{"formula": "Au-Cu-Sn compound AuCuSn₂", "sg": "Pmma, No. 51", "xc": "PBE", "cell volume V (Z = 2) [Å³]": 173.6}
{"formula": "Ba₃Fe₂Sc₂GePO₅", "sg": "I4mm, No. 107", "xc": "r2SCAN", "cell volume V (Z = 2) [Å³]": 486.1}